Simulation summary

Formula	Space group	Method	Result
zincblende beryllium telluride	-	r2SCAN	volume of the conventional unit cell (8 atoms) 181.2 Å³; volume per atom 22.65 Å³
Mg1 Sc4 Zr1	P4/mmm, #123	PBEsol	cell volume V 138.2 Å³; number of atoms in the cell 6